First-principles data

## Sc4GeAsTe2 (P2/m), neutral Sc vacancy (next to 2 As, 1 Ge and 3 Te), 32-atom cell, from the pure elements
SevenNet-l3i5 (machine-learned potential) results
formation energy: 2.87 eV

## VNiP (Pnma), neutral V vacancy, V-rich
r2SCAN meta-GGA results
formation energy: 1.41 eV

## D022 NbPd3 (I4/mmm), neutral Pd monovacancy, Pd-rich growth, Wyckoff site 2b at x = 0, y = 0, z = 0.5
r2SCAN meta-GGA results
formation energy: 1.87 eV

## HfMgO4Zn (Imma), neutral Mg antisite on the Hf site, 28 atoms per supercell, pure elements as reference
r2SCAN meta-GGA results
remark: doubtful
formation energy: 7.62 eV

## ordered Hg0.5Cd0.5Te (P-4m2), neutral Te monovacancy, Te-rich
r²SCAN+rVV10 results
formation energy: 1.80 eV

## orthorhombic germanium monosulfide, neutral S monovacancy, S-rich
r²SCAN+rVV10 results
formation energy: 2.48 eV

## Ir9NiV2 (P4/mmm), neutral Ir monovacancy (site 2 of 4), 48 atoms per supercell, pure elements as reference
DFT (PBEsol) results
formation energy: 3.14 eV

## Cu2ZnSnS4 (P-42m), neutral Sn vacancy, 32-atom cell, from the pure elements
r2SCAN meta-GGA results
formation energy: 3.40 eV

## AlAs3Ga3P (Pc), neutral As monovacancy (next to 2 Al and 2 Ga), 32 atoms per supercell, pure elements as reference
MACE-MPA-0 (machine-learned potential) results
formation energy: 2.13 eV

## Au3GeSc4 (R-3m), neutral Sc monovacancy (14-fold site), 32 atoms per supercell, pure elements as reference
DFT (PBEsol) results
formation energy: 1.76 eV

## Sc2Se (P-3m1), neutral O interstitial defect, 27 atoms per supercell, pure elements as reference
DFT (PBEsol) results
formation energy: -5.73 eV

## In4Ga3As7 (P1), neutral In vacancy (site 4 of 4), 28-atom cell, from the pure elements
DFT-LDA results
remark: doubtful: it includes the strain energy of another functional's geometry
formation energy: 3.30 eV